{"formula": "monoclinic MnGeSi₂N₅", "sg": "P2₁/m, #11", "xc": "r2SCAN", "theoretical minimum direct band gap [eV]": 1.97}
{"formula": "BiInO₃(100) with a Be(101̄0) overlayer, lattice match 4", "xc": "r2SCAN+rVV10", "remark": "this method failed a lab check: work of separation", "work of interfacial separation [J/m^2]": 2.15}